First-principles data

[HSE06+SOC] In0.25Al0.75As/GaAs on GaAs(001): conduction band discontinuity ΔE_c (positive if higher in the second layer) = -0.175 eV, valence band discontinuity ΔE_v (positive if higher in the first layer) = -0.312 eV, calculated E_g(first layer) = 1.79 eV, calculated E_g(second layer) = 1.30 eV
[r²SCAN] iron copper germanide Fe₂CuGe (P6₃/mmc): site magnetic moment (max.) = 2.82 Bohr magnetons, magnetic polarization J = 1.22 T, magnitude of the spin polarisation P at the Fermi energy = 3 %, energy of the lowest non-ferromagnetic order relative to the ferromagnetic state = 24 meV per magnetic atom
[r²SCAN] MgSiB (R3m) (remark: metallic, and in good metals electrons carry most of the heat): K/μ = 1.45, speed of sound (longitudinal) = 8.82 km/s, v_t = 5.29 km/s, average elastic wave velocity v_m = 5.85 km/s, Θ_D = 723 K, minimum lattice contribution to the thermal conductivity = 1.9 W/mK
[r²SCAN] Hf₄GaC₂P (P6̄m2): calculated band-gap energy (incl. SOC) = 0.00 eV